Computed values

Co3NiTa4Ti8 (I4/mmm); EAM (force field); unit cell volume (32 atoms) 515.5 Å³; volume per atom 16.11 Å³
ScLaO3 (R3c); GGA-PBE; unit cell volume (hexagonal axes) 411.9 Å³; number of formula units Z 6; volume per atom 13.73 Å³
ferrous pyrophosphate (C2/m); r²SCAN; cell volume (Z = 2) 241.4 Å³
Be8Se9 (Cm); r2SCAN+rVV10; unit-cell volume (Z = 4) 1217 Å³
C2TaTi (P4/mmm); r²SCAN; unit cell volume 42.62 Å³; number of atoms in the cell 4
Mg3MnN4Sc (P2/c); r²SCAN; volume of the unit cell 428.8 Å³; number of formula units Z 4
ordered Sn0.5Ge0.5O2 (Cmmm); WC; unit cell volume (12 atoms) 133.4 Å³
BaPtNiAl5 (Imm2); BEEF-vdW; cell volume V 309.2 Å³; number of atoms in the cell 16; volume per atom 19.32 Å³
thorium oxyselenide (P4/nmm); optB86b-vdW; unit cell volume 114.2 Å³; number of atoms in the cell 6; volume per atom 19.04 Å³
Mo2F5 (C2/c); PET-OMat-S (machine-learned potential) (remark: not the ground state; doubtful: it relaxed to a cell whose proportions differ from the given one's by over 8%); cell volume V 474.3 Å³; number of atoms in the cell 28
BeIn2N4Si (I-42m); SevenNet-0 (machine-learned potential); unit cell volume (Z = 2) 192.5 Å³; volume per atom 12.03 Å³
GeHf2O8Ti (Cmm2); r²SCAN; unit-cell volume 268.5 Å³; number of atoms in the cell 24
WC-type tantalum arsenide; r2SCAN+rVV10; cell volume (2 atoms) 34.40 Å³
C4H5N3O5 (P-1); PET-OMat-S+D3(BJ) (machine-learned potential); volume of the unit cell 324.8 Å³; number of atoms in the cell 34
Nb3Te4 (P63/m); HSE06; conventional cell volume 361.5 Å³; number of formula units Z 2
GeSr6 (P-3m1); r²SCAN; conventional cell volume (Z = 1) 368.1 Å³; volume per atom 52.58 Å³
Ag3Cu2NiSb2 (Amm2); PET-OMat-S (machine-learned potential) (remark: doubtful: it relaxed to a cell whose proportions differ from the given one's by over 8%); unit cell volume 278.1 Å³; number of atoms in the cell 16
Si2TiV (Pmmm); SCAN; volume of the conventional unit cell 54.78 Å³; number of formula units Z 1
gadolinium calcium oxyborate (Cm); r²SCAN; unit-cell volume (36 atoms) 450.0 Å³; volume per atom 12.50 Å³
O2SSeZr2 (P4mm); r²SCAN; unit-cell volume (6 atoms) 86.46 Å³
Ba3GeO4 (Pm-3m); GGA-PBEsol; cell volume V (8 atoms) 155.4 Å³
AuNSr2 (R3m); PET-OMat-S (machine-learned potential); unit cell volume (hexagonal axes) 297.8 Å³; number of atoms in the cell 12; volume per atom 24.82 Å³
AlInSe4Sr (Ama2); r2SCAN+rVV10; unit-cell volume 776.4 Å³; number of formula units Z 4
Au2GeSe4Zn (I-42m); PET-OMat-S (machine-learned potential); conventional cell volume 409.5 Å³; number of formula units Z 2